First-principles data

[DFT-HSE06] MgRuPb2O6 (C2/m) (remark: doubtful): atomic volume = 12.2 Å³/atom
[DFT-r2SCAN] UHfNb2C4 (R3m, rhombohedral): atomic volume = 12.4 Å³/atom
[DFT-r2SCAN] tetragonal lithium indate: highest polar LO phonon frequency = 672 cm⁻¹
[DFT-r2SCAN] Ti4GaC3 MAX phase: color coordinate L* = 77, color coordinate a* = 2, color parameter b* = 5, CIE 1976 a,b chroma = 5
[DFT-HSE06] Ca2Al4Se3S5 (P1, triclinic) (remark: doubtful: it includes the strain energy of another functional's geometry): E_mix (ref. CaAl2Se4 and CaAl2S4, both Cccm) = 8.505 meV per atom
[r²SCAN+rVV10] C16H8N2 (P-1): average Bader volume per C atom = 10.1 Å³, average Bader volume per H atom = 6.4 Å³, average Bader volume per N atom = 22.9 Å³
[r²SCAN+rVV10] Al4SnBi2Te (I-42m, tetragonal), (001) facet: specific surface energy = 0.74 J m⁻²
[DFT-r2SCAN] Mg6ZnVO8 (P4/mmm, tetragonal): antiferromagnetic ordering temperature = 151 K, magnetic ordering temperature in the mean-field approximation = 360 K, TCW = -357 K, total magnon bandwidth W_mag = 64 meV, highest magnon speed = 29 km s⁻¹
[r²SCAN+rVV10 with HSE06 band edges] Ia-3 Dy2O3(110)/P63/mmc InSe(0001) heterointerface (remark: 4f levels left out): Ev(Dy2O3) - Ev(InSe) = -0.52 eV, Ec(Dy2O3) - Ec(InSe) = 3.85 eV
[r²SCAN+rVV10] Mg(H2SO4)2(HSO4)2 (P21/c, monoclinic): shear modulus G = 16.6 GPa, Young modulus = 40.5 GPa, Poisson's ratio σ = 0.22, mass per unit volume = 2.41 g cm⁻³, B = 20.2 GPa, universal elastic anisotropy index = 1.7
[DFT-r2SCAN] MnFeAl2 (Pmm2): Mn 3d projected DOS at the Fermi level (states/eV per Mn atom) = 0.63, Fe 3d projected DOS at the Fermi level (states/eV per Fe atom) = 0.60, Al 3p projected DOS at the Fermi level (states/eV per Al atom) = 0.20
[DFT-HSE06] hexagonal La2O3 (P-3m1), Hf on La's site next to a vacancy of O: charge-state transition level (3+/2+) referenced to the VBM = 4.08 eV, charge-state transition level (3+/2+) under the CBM = 1.23 eV, charge-state transition level (2+/1+) referenced to the VBM = 4.19 eV, charge-state transition level (2+/1+) under the CBM = 1.11 eV
[r²SCAN+U] Sr2NbVO6 (I4/m, tetragonal): mean Sr on-site force constant = 97 N/m, mean Nb on-site force constant = 480 N/m, mean V on-site force constant = 319 N/m, mean O on-site force constant = 189 N/m
[r²SCAN shifted to the HSE06 gap] Na2MoF8 (P1, triclinic): direct absorption onset at α = 1 μm⁻¹ = 5.04 eV, calculated absorption threshold measured from the band-gap energy = 0.61 eV, direct absorption onset at α = 10 μm⁻¹ = 5.25 eV, 589 nm absorption coefficient due to k-conserving transitions = 0.00 per μm, photovoltaic efficiency limit of a 0.5 μm film from direct optical transitions = 0.0 %
[r²SCAN+rVV10] C22H12S4 (C2/c): avg. Bader charge (C) = -0.08 e, avg. Bader charge (H) = 0.06 e, avg. Bader charge (S) = 0.27 e
[r²SCAN+rVV10] amorphous B56H44 at 1.771 g/cm³ (remark: a learned potential made the glass): Young modulus = 143.294 GPa, average coordination number Z = 6.262, mean bond length = 1.763 Å, per-atom formation energy = 0.060 eV/atom, hydrostatic stress (compression positive) = 14.094 GPa